Computed values

Ta4BeGe (P4/mcc, tetragonal); r2SCAN; cell volume V (Z = 2): 188.5 Å³
Cs3AuSe (R3c, rhombohedral); r²SCAN+rVV10; unit cell volume (hexagonal axes, Z = 6): 1574 Å³
La2Mg2Co (P4/mmm, tetragonal); r2SCAN; volume of the unit cell: 140.7 Å³; number of formula units Z: 1
Sb2Te2S (R-3m, rhombohedral); vdW-DF3-opt2; cell volume V (hexagonal axes, 15 atoms): 444.1 Å³; volume per atom: 29.61 Å³
rhombohedral GeTe; PBEsol; volume of the conventional unit cell (hexagonal axes, 6 atoms): 157.1 Å³
CsTlPdF6 (F-43m); r2SCAN; unit-cell volume: 660.2 Å³; number of formula units Z: 4
CaNiSi2 (Cmcm); PBEsol; unit-cell volume: 262.0 Å³; number of atoms in the cell: 16
Rb2YSbSe2S2 (R-3m, rhombohedral); vdW-DF3-opt2; unit cell volume (hexagonal axes, 24 atoms): 685.4 Å³; volume per atom: 28.56 Å³
Be3InPAs2 (P-6m2); PBE; volume of the conventional unit cell (Z = 1): 121.4 Å³
V6O7 (R-3, rhombohedral); r2SCAN; volume of the conventional unit cell (hexagonal axes, Z = 3): 391.2 Å³
MnOsO4 (P21/c, monoclinic); r²SCAN+U; unit-cell volume: 128.8 Å³; number of formula units Z: 2
Zn2SnGeAs4 (I-4, tetragonal); r2SCAN; volume of the unit cell: 380.9 Å³; number of formula units Z: 2; volume per atom: 23.81 Å³
LaOBr (P4/nmm, tetragonal); rVV10; volume of the conventional unit cell: 131.4 Å³; number of atoms in the cell: 6; volume per atom: 21.90 Å³
palladosilicide (Pd2Si); HSEsol; cell volume (9 atoms): 122.9 Å³
Hg2Cd4Se3Te3 (P3m1, trigonal); Stillinger-Weber (force field); cell volume V (12 atoms): 368.7 Å³
Cd6TiO8 (Fm-3m, cubic); PET-MAD-S 1.6 (machine-learned potential); cell volume (Z = 4): 798.9 Å³; volume per atom: 13.31 Å³
K2Ca2AsP (P-4m2, tetragonal); PBEsol; unit cell volume (6 atoms): 185.9 Å³
PtGe2 (Fm-3m); r2SCAN; volume of the conventional unit cell (12 atoms): 217.8 Å³
InCl (Cmcm); PBEsol; unit cell volume: 219.4 Å³; number of formula units Z: 4
Cu2TlAlSe4 (I-42m); LDA; unit-cell volume: 360.4 Å³; number of formula units Z: 2; volume per atom: 22.53 Å³
AgInTe2 (I-42d, tetragonal); r2SCAN; volume of the unit cell: 545.6 Å³; number of atoms in the cell: 16
PtSeTe (P3m1, trigonal); PBE+D3(BJ); volume of the unit cell (Z = 1): 65.22 Å³
TaMoReS6 (Cm, monoclinic); HSE06+D3; unit cell volume: 326.4 Å³; number of formula units Z: 2
BaOsAsO6 (P312); r2SCAN (remark: not the ground state); unit cell volume (Z = 1): 130.4 Å³
Fe13Ge3 (Pm-3m, cubic); r2SCAN; cell volume V: 192.0 Å³; number of atoms in the cell: 16; volume per atom: 12.00 Å³
Cs4Li4Te3S (I4mm, tetragonal); PET-MAD-S 1.6 (machine-learned potential); cell volume V: 791.8 Å³; number of atoms in the cell: 24; volume per atom: 32.99 Å³
MnGa2SbO8 (Cmmm, orthorhombic); HSE06; cell volume: 244.6 Å³; number of formula units Z: 2
Cs2PdF6 (P-3m1, trigonal); r²SCAN+rVV10; volume of the conventional unit cell (9 atoms): 159.8 Å³
Zn3GaAlSe6 (R3m); MACE-MPA-0 (machine-learned potential); volume of the conventional unit cell (hexagonal axes, Z = 3): 791.2 Å³; volume per atom: 23.98 Å³
ScGeSbSe4 (R3m); vdW-DF-C09; volume of the conventional unit cell (hexagonal axes, 21 atoms): 523.2 Å³
Zn2SiS4 (C2221); r2SCAN; volume of the conventional unit cell (28 atoms): 584.9 Å³
Zr3O3N2 (Cm, monoclinic); r2SCAN; unit cell volume (32 atoms): 457.6 Å³